Computed values

compound, space group, method, remark, result
FeVF4, "P21/c, monoclinic", r²SCAN+U, -, volume of the conventional unit cell 148.8 Å³; number of atoms in the cell 12
Ag2InGaTe4, "C2, monoclinic", GGA-PBE, -, volume of the conventional unit cell 533.0 Å³; number of formula units Z 2
BaCa3O4, "Cmmm, orthorhombic", HSE, -, volume of the conventional unit cell 251.3 Å³; number of formula units Z 2
VHf2TaO8, "Cmm2, orthorhombic", SevenNet-0 (machine-learned potential), -, volume of the conventional unit cell 292.6 Å³; number of atoms in the cell 24
Mg2SnSiO6, "R3, rhombohedral", r²SCAN, -, volume of the conventional unit cell (hexagonal axes) 297.6 Å³; number of formula units Z 3; volume per atom 9.918 Å³
W3Au, "Pm-3n, cubic", r²SCAN+rVV10, -, volume of the conventional unit cell (Z = 2) 127.2 Å³; volume per atom 15.90 Å³
NaMgAs, "P4/nmm, tetragonal", DFT-LDA, -, volume of the conventional unit cell 132.5 Å³; number of formula units Z 2; volume per atom 22.08 Å³
MgSn2PbTe4, P2/m, GGA-PBEsol, -, volume of the conventional unit cell 244.4 Å³; number of formula units Z 1
HfZrSb2, P21, r²SCAN, -, volume of the conventional unit cell 179.6 Å³; number of formula units Z 2
Lu3Co4Al5, "Pm, monoclinic", r²SCAN, -, volume of the conventional unit cell (12 atoms) 189.8 Å³
Fe3CoSn8, "P422, tetragonal", HSE, doubtful: the cell isn't fully relaxed, volume of the conventional unit cell 242.7 Å³; number of atoms in the cell 12; volume per atom 20.23 Å³
Ti2TaAl3, P2/m, HSE12+SOC, -, volume of the conventional unit cell (6 atoms) 96.91 Å³